Compound, Space group, Functional, Remark, Net magnetic moment [μB per formula unit]
FeCuC5N6O, I4mm, DFT-HSE06, other calculations of this phase find no net moment, 1.00
W2Ir2PtB5, Imm2, DFT-r2SCAN, -, 0.00
BaPdF5, C2/c, DFT-r2SCAN, -, 0.00
FeZrF6, Fm-3m, DFT-r2SCAN, other calculations of this phase find no net moment, 4.0
LaCo6Sn6, P6/mmm, DFT-r2SCAN, -, 0.00
KTi2Si4O12, C2/m, DFT-r2SCAN, the magnetic order is undecided, 0.00
NiC2O4, P21/c, DFT-HSE06, -, 0.00
MnAl6, Cmcm, DFT-r2SCAN, -, 0.00
KGe2N3, Cmc21, r²SCAN+rVV10, -, 0.00
Ti5MnSn5, Immm, DFT-PBE, another spin order may be lower, 1.47
Sr8Ti7SiO24, R-3, DFT-r2SCAN, -, 0.00
K2NiCl4, I4/mmm, r²SCAN+rVV10, other calculations of this phase find no net moment, 2.00